Compound, Symmetry, Method, Remark, Net magnetic moment [μB/formula unit]
zirconium germanide (ZrGe₃), Pm3̄m, r2SCAN, -, 0.00
intermetallic Ru₄CoNiAl₆, Cmmm, PBEsol, -, 0.47
TiO₂ (titania), Pbcn, r2SCAN, -, 0.00
tungsten manganese boride (WMnB₂), I4̄m2, r2SCAN, the magnetic order is undecided, 0.00
sodium thorium plutonium nitride (Na₂ThPuN₄), P2/m, r2SCAN, -, 0.00
intermetallic VFeCoAu, Pmmm, PBEsol+SOC, doubtful; another spin order may be lower, 0.95
Nb₄Hf₃Sr₂Ba₂O₁₅, P4/mmm, r2SCAN, -, 0.00
Hf2MoIn, P4/mmm, r2SCAN, -, 0.00
tantalum niobium germanide (Ta₆NbGe), I2₁2₁2₁, r2SCAN, -, 0.00
rubidium plutonium tin selenide (RbPuSnSe₃), P2₁/m, r²SCAN+rVV10, -, 5.00
silver cadmium antimonide (AgCdSb), F4̄3m, r2SCAN, -, 0.00
intermetallic WCo₃Cu₂, P4/mmm, PBEsol, another spin order may be lower, 2.16
RuCoGeSi, P21, PBE, another spin order may be lower, 0.93
yttrium neptunium antimonide (YNp₃Sb₄), Pm3̄m, LDA, another spin order may be lower, 11.73
zirconium titanium nitride (ZrTi₄N₅), C2/m, r2SCAN, -, 0.00
chromium molybdenum oxide (Cr₃MoO₆), R3, r²SCAN+U, -, 0.00
titanium tantalum nitride (Ti₅Ta₅N₈), P6₃/mmc, r2SCAN, -, 0.00
B2 RuZr, Pm3̄m, revTPSS, -, 0.00
intermetallic Ti₄Au₂Ga₅, P2/m, r2SCAN, -, 0.00
AgPO₃ (silver(I) metaphosphate), P2₁2₁2₁, PBE, -, 0.00
strontium nickel platinum oxide (Sr₃NiPtO₆), R3̄c, r²SCAN+U, -, 0.00
PbCuF6, P-1, r²SCAN+U, -, 0.00
V3Mo3Au2, R32, optB88-vdW, another spin order may be lower, 1.51
intermetallic ScHfPt₆, P6₃/mmc, PBE, -, 0.00